Calculated properties

As1 B2 P1 (P-4m2, #115), +0.75% biaxial strain in the (100) plane | HSE06 | c-axis length: 4.685 Å | calculated density: 4.167 g/cc | mean nearest-neighbour (NN) spacing: 2.002 Å | shortest center-to-vertex distance in the As coordination polyhedron: 2.051 Å | longest As–neighbour distance in the first coordination sphere: 2.059 Å | strain perpendicular to the (100) plane: -0.184 %
Al1 Ga2 P1 Sb2 (P3m1, #156), +1% biaxial strain in the (10-10) plane | r2SCAN | c-axis length: 10.41 Å | calculated density: 4.605 g/cc | mean nearest-neighbour (NN) spacing: 2.517 Å | shortest center-to-vertex distance in the Ga coordination polyhedron: 2.373 Å | longest Ga–neighbour distance in the first coordination sphere: 2.676 Å | strain perpendicular to the (10-10) plane: -0.603 %